DFT results

## MnCuZnAl in P4mm, #99, applied [100]–[001] shear of +3.38%
MS2 results
near-Fermi-level density of states (DOS, window half-width ≈ 0.4 eV): 0.409 states/eV per atom
degree of spin polarisation around E_F: -22.18 %
largest single-site spin moment (m_max): 2.969 μ_B

## SnPb3Si4C5Ge3 in Pm, #6
DFT-PBEsol results
near-Fermi-level density of states (DOS, window half-width ≈ 0.4 eV): 0.209 states/eV per atom
Sn4Si4C5Ge3–Pb4Si4C5Ge3 mixing energy (Pm endmembers as reference): -13.52 meV atom⁻¹

## Na in Im-3m, started as bcc
MS2 results
near-Fermi-level density of states (DOS, window half-width ≈ 0.4 eV): 0.452 states/eV per atom

## CaTl in R-3m, #166
DFT (LDA) results
near-Fermi-level density of states (DOS, window half-width ≈ 0.4 eV): 0.474 states/eV per atom

## 1T-PtSSe
DFT (r2SCAN) results
remark: doubtful
near-Fermi-level density of states (DOS, window half-width ≈ 0.4 eV): 0.157 states/eV per atom

## TaNb in Pm-3m
MS2 results
near-Fermi-level density of states (DOS, window half-width ≈ 0.4 eV): 1.323 states/eV per atom

## In5Sn in R32, neutral Sn-on-In antisite (next to 10 In and 2 Sn), under +2% of biaxial strain in the (0001) plane, 24-atom cell
DFT-PBEsol results
near-Fermi-level density of states (DOS, window half-width ≈ 0.4 eV): 0.476 states/eV per atom

## IrRh in P4/mmm, #123
SCAN results
near-Fermi-level density of states (DOS, window half-width ≈ 0.4 eV): 1.026 states/eV per atom
enthalpy of mixing ΔH_mix with respect to pure Fm-3m iridium and Fm-3m rhodium: -28.80 meV atom⁻¹

## InAlPSb in R3m, #160, As dopant on a P site (As(P)), 1/7 substitution
PBE+D3 results
near-Fermi-level density of states (DOS, window half-width ≈ 0.4 eV): 0.097 states/eV per atom

## TaTi3C4 in Pm-3m, #221
DFT-PBEsol results
near-Fermi-level density of states (DOS, window half-width ≈ 0.4 eV): 0.236 states/eV per atom
shear modulus (VRH average): 204.1 GPa
Hill Young's modulus E_H: 495.5 GPa
frequency of the highest optical mode at Γ in the computed cell: 656.4 cm^-1
Poisson's ratio (Voigt–Reuss–Hill average): 0.214
longitudinal wave velocity of the polycrystalline aggregate: 8.603 km s⁻¹

## Ag (metallic silver)
DFT-PBEsol results
near-Fermi-level density of states (DOS, window half-width ≈ 0.4 eV): 0.292 states/eV per atom
shear modulus (VRH average): 35.11 GPa
Hill Young's modulus E_H: 95.84 GPa
C11: 143.4 GPa
C12: 105.7 GPa
C44: 53.09 GPa
measured: shear modulus = 30 GPa (fcc), Young's modulus = 82.7 GPa (293 K, isotropic aggregate), C11 = 120 GPa (fcc, single crystal, 298 K), C12 = 91.5 GPa (single crystal, 293 K, ultrasonic), C44 = 43.7 GPa (single crystal, 293 K, isothermal)

## HfZrNb2O8 in I-42m, #121, neutral native Hf interstitial (Hf(i)), 24-atom supercell
DFT-PBEsol results
near-Fermi-level density of states (DOS, window half-width ≈ 0.4 eV): 0.244 states/eV per atom

## HfTa2Nb4N7 in C2/m, #12
DFT-PBEsol results
near-Fermi-level density of states (DOS, window half-width ≈ 0.4 eV): 0.379 states/eV per atom

## CoAuSi2 in Pmn21, #31, Cu dopant on an Au site (Cu(Au)), 25% Cu substitution
DFT-PBE results
remark: doubtful: the average over energy may be far from the value at the Fermi level itself, and can even change the other way
near-Fermi-level density of states (DOS, window half-width ≈ 0.4 eV): 0.321 states/eV per atom

## TaMoC2 in P-6m2
DFT-PBEsol results
near-Fermi-level density of states (DOS, window half-width ≈ 0.4 eV): 0.476 states/eV per atom

## B2 cobalt monoaluminide
DFT-PBE results
near-Fermi-level density of states (DOS, window half-width ≈ 0.4 eV): 0.426 states/eV per atom

## Nb3W in Fm-3m, #225
DFT-PBE results
near-Fermi-level density of states (DOS, window half-width ≈ 0.4 eV): 1.052 states/eV per atom
shear modulus (VRH average): 48.47 GPa
Hill Young's modulus E_H: 134.6 GPa
frequency of the highest optical mode at Γ in the computed cell: 227.7 cm^-1
enthalpy of mixing ΔH_mix with respect to pure Im-3m niobium and Im-3m tungsten: -27.02 meV atom⁻¹
Poisson's ratio (Voigt–Reuss–Hill average): 0.388

## Hf2Sn2Te3SSe4, free-standing 2D crystal
WC results
near-Fermi-level density of states (DOS, window half-width ≈ 0.4 eV): 0.292 states/eV per atom

## TiTaAl6 in Cmmm, In substituting for Al (site 3 of 3), 1 in 24
DFT (r2SCAN) results
near-Fermi-level density of states (DOS, window half-width ≈ 0.4 eV): 0.304 states/eV per atom

## Hf3MoN4 in Pmn21, #31, Nb dopant on a Hf site (Nb(Hf)) (site 1 of 3), 8.33% Nb substitution
r2SCAN+D3(BJ)-ATM results
near-Fermi-level density of states (DOS, window half-width ≈ 0.4 eV): 0.330 states/eV per atom

## CaCdNi4O8 in F-43m, #216
DFT (LDA) results
near-Fermi-level density of states (DOS, window half-width ≈ 0.4 eV): 0.594 states/eV per atom
degree of spin polarisation around E_F: 56.24 %
largest single-site spin moment (m_max): 0.639 μ_B

## PtHg4 in Im-3m, #229, Mg dopant on a Hg site (Mg(Hg)), 25% Mg substitution
DFT-PBE results
near-Fermi-level density of states (DOS, window half-width ≈ 0.4 eV): 0.209 states/eV per atom

## MoSiC2 in P63mc, #186, neutral Mo monovacancy (V(Mo)), 32-atom supercell
DFT (r2SCAN) results
near-Fermi-level density of states (DOS, window half-width ≈ 0.4 eV): 0.379 states/eV per atom

## VMoC in Cm, #8, at a (11-20) biaxial strain of +1%
DFT-PBEsol results
near-Fermi-level density of states (DOS, window half-width ≈ 0.4 eV): 0.512 states/eV per atom

## rock-salt zirconium(III) nitride in Fm-3m, #225
LAK results
near-Fermi-level density of states (DOS, window half-width ≈ 0.4 eV): 0.317 states/eV per atom

## NaCl-type yttrium monosulphide
DFT-PBE results
near-Fermi-level density of states (DOS, window half-width ≈ 0.4 eV): 0.438 states/eV per atom

## HfTiTe4 in P-3m1, #164, neutral Ti-on-Te antisite (Ti(Te)) (next to 3 Hf), 24-atom supercell
DFT-PBEsol results
near-Fermi-level density of states (DOS, window half-width ≈ 0.4 eV): 0.599 states/eV per atom

## B2 ScCu in Pm-3m
DFT-PBEsol results
near-Fermi-level density of states (DOS, window half-width ≈ 0.4 eV): 0.818 states/eV per atom
shear modulus (VRH average): 43.65 GPa
Hill Young's modulus E_H: 114.2 GPa
C11: 143.1 GPa
C12: 77.57 GPa
C44: 52.88 GPa

## rock-salt ScSb in Fm-3m
DFT-PBE results
near-Fermi-level density of states (DOS, window half-width ≈ 0.4 eV): 0.198 states/eV per atom

## CuCo2O2S2 in Imma, #74, -0.5% uniaxial deformation along [001]
vdW-DF-cx results
remark: doubtful
near-Fermi-level density of states (DOS, window half-width ≈ 0.4 eV): 0.569 states/eV per atom

## NaCl-type scandium monophosphide
DFT-PBEsol results
remark: doubtful
near-Fermi-level density of states (DOS, window half-width ≈ 0.4 eV): 0.140 states/eV per atom

## Rh in Fm-3m
WC results
near-Fermi-level density of states (DOS, window half-width ≈ 0.4 eV): 1.347 states/eV per atom